When CoCu [P-3m1] is calculated with PBEsol, the C13 is 108.3 GPa, the C33 is 353.8 GPa, the C44 is 66.38 GPa, the largest on-site spin moment is 1.634 Bohr magnetons, the magneto-crystalline anisotropy energy per atom (positive values indicate an easy axis) is 0.027 meV per atom and the magnetocrystalline anisotropy energy density (positive for an easy axis) is 0.400 MJ/m³.
We ran PBEsol on rhombohedral Br2 Cs1 F4 Rb1 [R-3m, rhombohedral] and found that its C13 is 15.68 GPa, its C33 is 44.37 GPa, its C44 is 9.90 GPa, its Hill-averaged Poisson ratio is 0.355, its polycrystalline P-wave velocity is 2.477 km s⁻¹ and its speed of sound (shear waves, polycrystal) is 1.173 km s⁻¹.
We ran r2SCAN on Ba2ScAgO4 [P4/mmm] and found that its C13 is 45.18 GPa, its C33 is 194.9 GPa, its C44 is 15.20 GPa, its Hill-averaged Poisson ratio is 0.326, its polycrystalline P-wave velocity is 4.947 km s⁻¹ and its speed of sound (shear waves, polycrystal) is 2.514 km s⁻¹.
When rhombohedral Br1 Cl2 Rb1 [R-3m, rhombohedral] is calculated with r2SCAN, the C13 is 5.10 GPa, the C33 is 38.47 GPa, the C44 is 6.08 GPa, the Hill-averaged Poisson ratio is 0.302, the polycrystalline P-wave velocity is 2.660 km s⁻¹ and the speed of sound (shear waves, polycrystal) is 1.417 km s⁻¹.
When Sr2AsPS6 [R3] is calculated with rVV10, the C13 is 11.70 GPa, the C33 is 28.79 GPa, the C44 is 3.14 GPa and the Hill-averaged Poisson ratio is 0.370.
We ran PBEsol on In4AlP5 [I-4m2] and found that its C13 is 55.55 GPa, its C33 is 98.79 GPa, its C44 is 45.37 GPa, its Hill-averaged Poisson ratio is 0.290, its Vickers hardness (empirical model) is 5.194 GPa and its polycrystalline P-wave velocity is 5.156 km s⁻¹.
When AlB2-type tantalum diboride [P6/mmm, hexagonal] (at the lattice parameters of MoB2) is calculated with rev-vdW-DF2, the C13 is 260.4 GPa, the C33 is 416.1 GPa, the C44 is 233.5 GPa, the Hill-averaged Poisson ratio is 0.251, the polycrystalline P-wave velocity is 6.955 km s⁻¹ and the speed of sound (shear waves, polycrystal) is 4.009 km s⁻¹.
We ran PBEsol on RbSrH2F [P4/mmm] and found that its C13 is 11.07 GPa, its C33 is 102.8 GPa, its C44 is 12.36 GPa, its Hill-averaged Poisson ratio is 0.242, its polycrystalline P-wave velocity is 4.005 km s⁻¹ and its speed of sound (shear waves, polycrystal) is 2.337 km s⁻¹.
When hexagonal Cd1 K1 P1 [P63/mmc, hexagonal] is calculated with PBEsol+D3(BJ), the C13 is 14.89 GPa, the C33 is 33.27 GPa, the C44 is 20.06 GPa, the Hill-averaged Poisson ratio is 0.220, the polycrystalline P-wave velocity is 4.253 km s⁻¹ and the speed of sound (shear waves, polycrystal) is 2.549 km s⁻¹.
We ran HSEsol on tetragonal Pt1 W1 [P4/nmm, tetragonal] and found that its C13 is 227.0 GPa, its C33 is 501.7 GPa, its C44 is 87.56 GPa, its Hill-averaged Poisson ratio is 0.346, its polycrystalline P-wave velocity is 4.724 km s⁻¹ and its speed of sound (shear waves, polycrystal) is 2.291 km s⁻¹.